Calculated properties

compound, space group, case, functional, result, measured
Nb2O2F3, C2/c, -, r2SCAN meta-GGA, modulus of rigidity (G) 55 GPa; E-modulus 140 GPa, -
LiMnSc4S8, "Cm, no. 8", "neutral V_Sc center, site 2a at 0.76 0 0.27, Sc-rich", r2SCAN meta-GGA, formation energy without structural relaxation 7.57 eV; change in net magnetisation -3 μ_B, -
ZrRu2, P63/mmc, -, HSE06 hybrid DFT, calculated electronic band gap 0.00 eV, "band gap = 0 eV (C14, a metal, no gap)"
MgTiCoNi, "F-43m, no. 216", -, r2SCAN meta-GGA, reflection dip wavelength λ_dip 460 nm; minimum reflectance of the dip 51 %, -
YPaN2Te, I4mm, -, r2SCAN meta-GGA, energy above hull (E_hull) 0.0 meV per atom; atomisation energy per atom 6.42 eV atom⁻¹; volumetric mass density 7.97 g/cm³; formation enthalpy with spin-orbit coupling -1.963 eV atom⁻¹, -
TlAgF2, "Amm2, no. 38", -, r2SCAN meta-GGA, minimum Ag–F interatomic distance 2.31 angstrom; minimum Tl–F interatomic distance 2.35 angstrom, -
scheelite-type NH4TcO4, -, -, r2SCAN+rVV10, linear pressure coefficient of Eg -33.7 meV/GPa; calculated volumetric deformation potential of the energy gap 0.90 eV; calculated rate of change of the minimum vertical gap with the natural logarithm of volume 0.90 eV; bulk modulus (K) 26.7 GPa, -
Cs2K2RuO4, C2/m, -, r2SCAN meta-GGA, one-dimensional rms displacement of Cs atoms at 298 K 0.129 angstrom; one-dimensional rms displacement of K atoms at 298 K 0.140 angstrom; one-dimensional rms displacement of Ru atoms at 298 K 0.100 angstrom; one-dimensional rms displacement of O atoms at 298 K 0.135 angstrom, -
CsMnCl3, "R-3m, no. 166", -, r2SCAN+U+rVV10, isochoric specific heat capacity (298 K) 0.407 kJ/(kg K), -
Ti8Co2Bi, "C2/m, no. 12", -, r2SCAN meta-GGA, minimum Ti–Co interatomic distance 2.37 angstrom; minimum Ti–Bi interatomic distance 2.90 angstrom, -
Ta2WMo5, "Fmmm, no. 69", -, TM, "near-Fermi-level density of states (DOS, window half-width ≈ 0.4 eV) 0.486 states/eV per atom", -
awaruite (FeNi3), -, -, LAK, magnetization M 1.42 Bohr magnetons per atom, "saturation moment per atom = 1.22 μB (single crystal, 300 K, atomically ordered, volume magnetization)"